First-principles data

monoclinic Cu2CdGeSe3Te (Cm) by PET-MAD-S 1.6 (machine-learned potential) => Hill-averaged shear modulus G_H 21.27 GPa, VRH-averaged elastic modulus E 56.68 GPa, ν_H 0.333, longitudinal wave speed c_L in a polycrystal 3.843 km s⁻¹, v_t (polycrystal) 1.924 km s⁻¹, Θ_D (elastic) 221.4 K
monoclinic NaSbSe2 (C2/c) by r2SCAN+rVV10 => ρ 4.76 g/cm^3, ΔE vs. competing phases -55 meV per atom, cohesive energy (E_coh) 3.08 eV per atom; vs observed: NaSbSe2 (β, NaCl type, high-temperature modification, Fm-3m): density = 4.73 g/cm³ (X-ray density)
cubic TaMn (Pm-3m) by r2SCAN => unscreened free-electron (Drude) plasma energy 4.55 eV, energy of the lowest-lying plasmon 22.43 eV, solar absorptance at zero transmittance 44 %, visible transmittance T_vis at a film thickness of 10 nm 10 %, interband ε_2 averaged over 800–2500 nm 9.8
trigonal PdCu2Te6 (P-31m), +1.5% equibiaxial strain in (0001) by LDA => N(E) within ~0.2 eV of E_F 0.539 states/eV per atom
rhombohedral CdZrN2 (R-3m) by MACE-MPA-0 (machine-learned potential) => C11 312.2 GPa, C12 137.1 GPa, C13 103.0 GPa, C33 214.4 GPa, C44 2.33 GPa
hexagonal Sc2CoAl3 (P6_3/mmc) by r2SCAN => paramagnetic Curie temperature θ_p 20 K
monoclinic Co2TiSe3 (P2_1/m) by r2SCAN+rVV10 => ρ 5.71 g/cm^3
trigonal Ti3CAsN (P-3m1) by r2SCAN => elastic stiffness C11 364 GPa, elastic stiffness C12 117 GPa, elastic stiffness C13 140 GPa, elastic stiffness C33 369 GPa, elastic stiffness C44 166 GPa, elastic stiffness C14 0.7 GPa
chalcopyrite CdSiAs2 by PBEsol => ΔE_f -0.10 eV per atom; vs observed: formation enthalpy = -74.5 kJ/mol, or -0.193 eV/atom
stannite Ag2CdGeSe4 (I-42m) by r2SCAN+rVV10 (remark: has imaginary modes) => minimum phonon frequency (negative if imaginary) -12 cm^-1
tetragonal Zn4AlO5 (I-4) by r2SCAN => V/N 11.8 Å3/atom
tetragonal Zr3Al (I4/mmm), (100) facet by r2SCAN => electron work function 3.75 eV